Computed values

DFT (r2SCAN) predicts that Ba7Ir2O12(O2) in C2 has a volumetric mass density of 6.79 g/cm^3 and an E_coh per atom of 5.18 eV atom⁻¹.